Calculated properties

r2SCAN+D3(BJ) run on LaHTe2 [P21/m] finished: unit cell volume = 240.1 Å³, number of formula units Z = 2
r²SCAN run on orthorhombic N5SiTh2Y [Ccce] finished: unit cell volume = 975.6 Å³, number of formula units Z = 8
PW91 run on Ta3Al5 [Pmmm] finished: unit-cell volume = 131.4 Å³, number of atoms in the cell = 8
PET-OMat-S (machine-learned potential) run on orthorhombic CoFeNi2 [Pmma] finished: volume of the unit cell (Z = 2) = 87.80 Å³
PBE run on rock-salt LaSe finished: cell volume V (Z = 4) = 229.4 Å³, volume per atom = 28.68 Å³
r2SCAN+U run on MgNiMn3O8 [P63mc] finished: unit cell volume = 263.4 Å³, number of formula units Z = 2
PBEsol run on orthorhombic CdCu2HfS2Se2 [Fmm2] finished: cell volume (Z = 4) = 702.9 Å³, volume per atom = 21.96 Å³
PBEsol run on Ba2IrPdIn4 [Amm2] finished: conventional cell volume (Z = 2) = 406.0 Å³
PBEsol run on tetragonal AgLi2S4Sb [I-42m] finished: volume of the unit cell (Z = 2) = 347.5 Å³
PBEsol run on RuNiAl4 [R-3m] finished: unit cell volume (hexagonal axes) = 282.8 Å³, number of formula units Z = 3
PBEsol run on hexagonal GaNbPd [P-6m2] finished: cell volume = 46.21 Å³, number of atoms in the cell = 3
PET-OMAD-S (machine-learned potential) run on hexagonal SeTi [P6_3/mmc] finished: unit cell volume (4 atoms) = 65.91 Å³
rVV10+U run on α-UO3 [P-3m1] finished: volume of the conventional unit cell = 53.73 Å³, number of formula units Z = 1
PBEsol run on monoclinic Al2BIn2P5 [Cm] finished: unit cell volume (20 atoms) = 401.7 Å³, volume per atom = 20.09 Å³
PBE run on cubic RuSn2 [Fm-3m] finished: volume of the conventional unit cell (12 atoms) = 262.6 Å³, volume per atom = 21.88 Å³
PET-OMAD-S (machine-learned potential) run on orthorhombic GeHfN4Si [I2_12_12_1] finished: unit cell volume (28 atoms) = 309.0 Å³